{"compound": "trigonal LaScO3 (lanthanum scandium oxide)", "space_group": "P3m1", "method": "DFT-LDA", "unit cell volume [Å³]": 65.75, "number of formula units Z": 1, "volume per atom [Å³]": 13.15}
{"compound": "rock salt lithium fluoride", "method": "PBE+D3", "unit cell volume [Å³]": 64.22, "number of atoms in the cell": 8}
{"compound": "triclinic Co4Sr3RaO12", "space_group": "P1", "method": "r2SCAN+U", "unit cell volume (20 atoms) [Å³]": 254.6, "volume per atom [Å³]": 12.73}
{"compound": "CaZn2Sb2", "space_group": "P-3m1", "method": "r2SCAN meta-GGA", "unit cell volume (Z = 1) [Å³]": 127.4}
{"compound": "orthorhombic ZrGeO4 (zirconium orthogermanate)", "space_group": "Pmn2_1", "method": "rigid-ion Morse (force field)", "unit cell volume [Å³]": 133.0, "number of atoms in the cell": 12}
{"compound": "orthorhombic ZnMg", "space_group": "Cmcm", "method": "DFT (PBEsol)", "unit cell volume [Å³]": 140.6, "number of formula units Z": 4}
{"compound": "monoclinic AlMnB", "space_group": "P2/m", "method": "PET-OMat-S (machine-learned potential)", "unit cell volume (6 atoms) [Å³]": 66.28}
{"compound": "Sr3CoC7", "space_group": "Cmcm", "method": "DFT (PBE)", "unit cell volume [Å³]": 669.2, "number of formula units Z": 4}
{"compound": "tetragonal Nb2BaNaO6", "space_group": "P4/mmm", "method": "r2SCAN meta-GGA", "unit cell volume (10 atoms) [Å³]": 130.8}
{"compound": "hexagonal Ni3Pd6Rh3Sc4", "space_group": "P-6m2", "method": "DFT (PBE)", "unit cell volume (16 atoms) [Å³]": 242.7, "volume per atom [Å³]": 15.17}
{"compound": "eta-V3Zr3N", "method": "r2SCAN meta-GGA", "unit cell volume [Å³]": 1807, "number of atoms in the cell": 112}
{"compound": "rhombohedral La2GeI2", "space_group": "R-3m", "method": "r2SCAN+D3(BJ)", "unit cell volume (hexagonal axes) [Å³]": 563.3, "number of formula units Z": 3, "volume per atom [Å³]": 37.56}